{"compound": "orthorhombic NiSi", "space_group": "Pmmn, no. 59", "method": "r²SCAN", "formation energy per atom [eV atom⁻¹]": -0.41, "experimental value": "NiSi (Pnma): formation enthalpy = -89.6 kJ/mol (298 K)"}
{"compound": "monoclinic VPdIr2Pt2", "space_group": "Cm, no. 8", "system": "2/2 superlattice", "method": "MACE-MPA-0 (machine-learned potential)", "formation energy per atom [eV atom⁻¹]": -0.22}
{"compound": "hexagonal Ti2PtAuAl2", "space_group": "P-6m2, no. 187", "method": "r²SCAN", "formation energy per atom [eV atom⁻¹]": -0.77}
{"compound": "rhombohedral K3La3HfTe8", "space_group": "R-3m, no. 166", "method": "r2SCAN+rVV10", "formation energy per atom [eV atom⁻¹]": -1.55}
{"compound": "tetragonal TaPt", "space_group": "P4/nmm, no. 129", "method": "LDA", "formation energy per atom [eV atom⁻¹]": -0.62}
{"compound": "Mg4MoTeO10", "space_group": "Amm2", "method": "r²SCAN", "formation energy per atom [eV atom⁻¹]": -2.30}
{"compound": "tetragonal Ti2CrCoIr2Ga2", "space_group": "P-4m2, no. 115", "method": "r²SCAN", "formation energy per atom [eV atom⁻¹]": -0.68}
{"compound": "cubic CdHf3N4", "space_group": "Pm-3m, no. 221", "method": "AM05", "formation energy per atom [eV atom⁻¹]": -1.23}
{"compound": "cubic Y2MnGa6", "space_group": "Fm-3m, no. 225", "method": "r²SCAN", "formation energy per atom [eV atom⁻¹]": -0.59}
{"compound": "triclinic Ag2PbNpBr8", "space_group": "P-1, no. 2", "method": "r2SCAN+rVV10", "formation energy per atom [eV atom⁻¹]": -1.06}
{"compound": "orthorhombic Cs3ZnI5", "space_group": "Pnma, no. 62", "method": "r2SCAN+rVV10", "formation energy per atom [eV atom⁻¹]": -1.46}
{"compound": "alpha-InCl", "method": "GGA-PBEsol", "formation energy per atom [eV atom⁻¹]": -0.81, "experimental value": "formation enthalpy = -186.2 kJ/mol (298.15 K)"}
{"compound": "tetragonal Mg4La5Y3", "space_group": "I4/mmm, no. 139", "method": "PET-OMat-S (machine-learned potential)", "formation energy per atom [eV atom⁻¹]": -0.06}
{"compound": "defect chalcopyrite CdGa2S4", "space_group": "I-4", "method": "rev-vdW-DF2", "formation energy per atom [eV atom⁻¹]": -0.72}
{"compound": "monoclinic MgHg2Te3", "space_group": "Cc, no. 9", "method": "r2SCANh", "formation energy per atom [eV atom⁻¹]": -0.52}
{"compound": "hexagonal DyMnO3", "space_group": "P6_3cm, no. 185", "method": "r²SCAN", "formation energy per atom [eV atom⁻¹]": -3.06}